| Formula | Space group | Theory | Remark | Result |
|---|---|---|---|---|
| PaTlSe3 | Pnma | r²SCAN+rVV10 | - | unit cell volume (20 atoms) 606.6 Å³ |
| CuNiF6 | P21/c | r²SCAN+U | - | unit cell volume 173.1 Å³; number of formula units Z 2; volume per atom 10.82 Å³ |
| Hf2SiN4 | I-42d | DFT (PBE) | - | unit cell volume (Z = 4) 351.5 Å³ |
| Zn3CdMgS5 | R3m | MACE-MPA-0 (machine-learned potential) | - | unit cell volume (hexagonal axes) 658.7 Å³; number of atoms in the cell 30 |
| Mn3As | Cmcm | r2SCAN meta-GGA | - | unit cell volume 244.5 Å³; number of atoms in the cell 16 |
| GaEu2Ge3 | P-3m1 | r2SCAN meta-GGA | - | unit cell volume (Z = 2) 281.5 Å³ |
| HgZn4STe4 | R3m | Stillinger-Weber (force field) | - | unit-cell volume (hexagonal axes, 30 atoms) 820.2 Å³ |
| CaMgPt2 | P4/mmm | r2SCAN meta-GGA | - | cell volume V 72.20 Å³; number of formula units Z 1 |
| SnHgCu2TeS3 | Cm | HSE06 hybrid DFT | - | unit cell volume 377.9 Å³; number of atoms in the cell 16 |
| BaSBr | C2/m | r2SCAN meta-GGA | - | unit cell volume (Z = 4) 407.1 Å³; volume per atom 33.93 Å³ |
| UO2(SO3) | P21/m | r²SCAN+rVV10 | - | volume of the unit cell (Z = 2) 205.9 Å³; volume per atom 14.71 Å³ |
| RuAlCaO5 | C2/c | r2SCAN meta-GGA | - | cell volume V 382.1 Å³; number of formula units Z 4; volume per atom 11.94 Å³ |
| HgNa2O2 | I4/mmm | PBE+D3(BJ) | - | volume of the unit cell 153.9 Å³; number of formula units Z 2 |
| MgGa2As2 | R-3m | r²SCAN+rVV10 | - | unit cell volume (hexagonal axes) 314.5 Å³; number of atoms in the cell 15 |
| Rh2BaSb | R-3m | DFT (PBEsol) | - | unit cell volume (hexagonal axes, 12 atoms) 287.0 Å³ |
| Cd4MgS5 | I-4m2 | CAM-B3LYP | - | conventional cell volume 499.4 Å³; number of atoms in the cell 20 |
| CrMn2F6 | P4_2/mnm | r²SCAN+U | - | unit cell volume (18 atoms) 238.7 Å³ |
| Al17O21N3 | P1 | r2SCAN meta-GGA | - | unit cell volume 375.2 Å³; number of formula units Z 1 |
| MoScF6 | P-6 | r2SCAN meta-GGA | - | unit cell volume 237.6 Å³; number of atoms in the cell 16 |
| C40 tantalum digermanide | - | r2SCAN meta-GGA | - | cell volume V 144.2 Å³; number of formula units Z 3 |
| Ti3Si5 | P-62m | DFT-LDA | - | unit-cell volume (Z = 1) 110.2 Å³; volume per atom 13.77 Å³ |
| TiLi2Cs2Se4 | C222 | HSE06 hybrid DFT | - | conventional cell volume 557.9 Å³; number of atoms in the cell 18 |
| Hf3AlP | Cmcm | HSEsol | - | cell volume (Z = 4) 387.6 Å³ |
| Sc7AsS5 | Cmcm | r2SCAN meta-GGA | - | cell volume V 958.4 Å³; number of formula units Z 4 |
| Zr3SrBa2O9 | Cmmm | MACE-MPA-0 (machine-learned potential) | - | conventional cell volume (Z = 2) 456.1 Å³ |
| scheelite-type calcium selenate | - | optB86b-vdW | - | unit-cell volume 299.0 Å³; number of formula units Z 4 |
| ZnCa | Pm-3m | r2SCAN meta-GGA | - | unit cell volume (Z = 1) 48.77 Å³ |
| GePtO4 | P2/m | MACE-MPA-0 (machine-learned potential) | doubtful | unit cell volume 64.03 Å³; number of formula units Z 1 |
| Pb2C | P42/mnm | rev-vdW-DF2 | - | conventional cell volume 141.0 Å³; number of formula units Z 2 |
| FeRh4Zn2Si | P4/mmm | r2SCAN meta-GGA | - | unit cell volume (8 atoms) 104.1 Å³ |
| SrCa3Ni2Ir2O12 | Pnn2 | r2SCAN meta-GGA | - | volume of the conventional unit cell 460.0 Å³; number of atoms in the cell 40 |
| cubic pyrochlore Re2Cd2O7 | - | revTPSS | - | unit cell volume (Z = 8) 1077 Å³ |